At the r²SCAN+rVV10 level, Rb2BeAsH (P21/m) shows a ΔH_f of -0.43 eV/atom.